Sr3W2O9 (No. 166), on the lattice of Ba3W2O9 / DFT-HSE06 / mean NN distance 2.092 angstrom / mean Sr-site bond distance (CN = 12) 2.884 angstrom
YSF (No. 166), at 300 K / DFT-r2SCAN / median MFP of heat-carrying phonons 27 nm / median vg (heat carriers) 2.9 km s⁻¹ / median lifetime of the phonons responsible for heat conduction 7.9 ps
4H-SiC, pair made of a Mg-for-Si substitution and a Be-for-Si substitution / DFT-HSE06 / M_tot (q = 0) 2 μ_B / M_tot (q = -3) 1 μ_B
AgCdAlTe3 (No. 8) / r²SCAN+rVV10 / shear modulus G 15 GPa / Young's modulus E 40 GPa
Ba2In2As2P (C2/m) / r²SCAN+rVV10 / density of states at the Fermi level 0.34 per eV per atom
TiTaIrPtGe2 (R3m) / DFT-HSE06 / E_form -0.91 eV per atom
LiBi3S5 (No. 12) / DFT-HSE06 / computed smallest direct band-gap energy Eg,dir 1.77 eV / computed band gap in the presence of spin-orbit coupling 1.02 eV / computed lowest direct energy gap with spin–orbit effects 1.02 eV
CuGa2AsSe2 (I-4m2), at 600 K / DFT-r2SCAN / lattice thermal conductivity κL 4.2 W/(m·K) / lattice thermal conductivity without isotope scattering 4.3 W/(m·K) / phonon thermal conductivity for a grain size of 100 nm 2.5 W/(m·K) / lattice thermal diffusivity αL 2.3 mm²/s / heat capacity at constant volume (Cv) 1.84 MJ/(m³ K) / Cv-weighted anharmonic phonon linewidth as % of frequency 3.7